O9 Rh1 Se3 [Cc, no. 9] was studied in DFT-r2SCAN, where its magnetic moment per atom equals 0.08 μ_B/atom.
ordered Ga0.5Al0.5As [P3m1, no. 156] was studied in r²SCAN+rVV10, where its magnetic moment per atom equals 0.00 μ_B/atom.
Al3 Ca6 N18 Si8 [P1, no. 1] was studied in DFT-r2SCAN, where its magnetic moment per atom equals 0.03 μ_B/atom.
Within DFT-r2SCAN, Co2 Rh1 [Pnma, no. 62] is found to have a magnetic moment per atom of 1.57 μ_B/atom.
Fe1 Pd1 Si1 [P-62m, no. 189] was studied in DFT-r2SCAN, where its magnetic moment per atom equals 0.00 μ_B/atom.
Within DFT-r2SCAN, Bi2 Ce1 Li3 Se6 [C2/m, no. 12] is found to have a magnetic moment per atom of 0.08 μ_B/atom.
Within r²SCAN+U, iron oxyfluoride [Pmn2_1, no. 31] is found to have a magnetic moment per atom of 0.00 μ_B/atom.
Within r²SCAN+rVV10, Ba1 Sb2 Sn2 [R-3m, no. 166] is found to have a magnetic moment per atom of 0.00 μ_B/atom.
Within BLYP, Rh2 Si1 [Pnma, no. 62] is found to have a magnetic moment per atom of 0.00 μ_B/atom.
Within r²SCAN+U, B2 Co1 O6 Y1 [P-31c, no. 163] is found to have a magnetic moment per atom of 0.00 μ_B/atom.
O2 Sn1 Zn1 [P4_2/m, no. 84] was studied in r²SCAN+rVV10, where its magnetic moment per atom equals 0.00 μ_B/atom.
Hf1 Mn1 Sc2 Se6 [Fdd2, no. 43] was studied in r²SCAN+rVV10, where its magnetic moment per atom equals 0.00 μ_B/atom.
O12 Pu3 Rb4 Sr1 [Im-3m, no. 229] was studied in r²SCAN+U, where its magnetic moment per atom equals 0.30 μ_B/atom.
Within DFT-r2SCAN, Ba1 Ca2 H6 [P4/nmm, no. 129] is found to have a magnetic moment per atom of 0.00 μ_B/atom.
Ge16 Hf15 Pb1 [Cm, no. 8] was studied in DFT-r2SCAN, where its magnetic moment per atom equals 0.00 μ_B/atom.
Within r²SCAN+U, ordered Mg0.2Cd0.8S [I-4, no. 82] is found to have a magnetic moment per atom of 0.00 μ_B/atom.